* BiSeCl [Pnma]: r2SCAN shifted to the HSE06 gap + SOC n (E ∥ a, λ = 589 nm) 3.35, index of refraction along b at a wavelength of 589 nm 3.98, refractive index for 589 nm light polarised parallel to the c-axis 3.45
* KIF [#139]: r2SCAN shifted to the HSE06 gap + SOC n⊥c (λ = 589 nm) 1.68, refractive index for 589 nm light polarised parallel to the c-axis 2.45
* BaGeMoO6 [#149]: r2SCAN shifted to the HSE06 gap n⊥c (λ = 589 nm) 2.17, refractive index for 589 nm light polarised parallel to the c-axis 2.07
* C12H17FN2O3 [P-1]: r2SCAN+rVV10 shifted to the HSE06 gap index of refraction at 589 nm for light polarized 39° from the c-axis 1.52, n(589 nm) at 34° from the a axis 1.70, principal refractive index at 589 nm (36° from b) 1.86
* NaPb2LaSe4 [#10]: r2SCAN shifted to the HSE06 gap + SOC n(589 nm) at 49° from the a axis 3.50, index of refraction along b at a wavelength of 589 nm 3.63, index of refraction at 589 nm for light polarized 30° from the c-axis 3.84
* MnFe2I8 [#12]: r2SCAN+U+rVV10 shifted to the HSE06 gap index of refraction along b at a wavelength of 589 nm 2.55, n(589 nm) at 32° from the a axis 2.96, index of refraction at 589 nm for light polarized 30° from the c-axis 3.02
* K3Ca2RhO6 [C2/m]: r2SCAN shifted to the HSE06 gap index of refraction along b at a wavelength of 589 nm 0.00, n (E ∥ a, λ = 589 nm) 1.51, refractive index at 589 nm normal to the ab plane 2.28
* Sc2Te3 [#11]: r2SCAN shifted to the HSE06 gap + SOC refractive index at 589 nm normal to the ab plane 3.73, index of refraction along b at a wavelength of 589 nm 3.89, n (E ∥ a, λ = 589 nm) 3.84
* Co(VO)2(PO4)2 [#14]: r2SCAN+U shifted to the HSE06 gap index of refraction along b at a wavelength of 589 nm 1.86, n(589 nm) at 16° from the a axis 1.87, index of refraction at 589 nm for light polarized 16° from the c-axis 2.12
* La2GeTe [#160]: r2SCAN shifted to the HSE06 gap + SOC n⊥c (λ = 589 nm) 3.65, refractive index for 589 nm light polarised parallel to the c-axis 3.36
* C10H13ClN4O3 [#2]: r2SCAN+rVV10 shifted to the HSE06 gap n(589 nm) at 49° from the a axis 1.56, n(589 nm) at 42° from the a axis 1.83, index of refraction at 589 nm for light polarized 10° from the c-axis 1.91
* BaCeO2Cl [#99]: r2SCAN+U shifted to the HSE06 gap n⊥c (λ = 589 nm) 1.83, refractive index for 589 nm light polarised parallel to the c-axis 1.76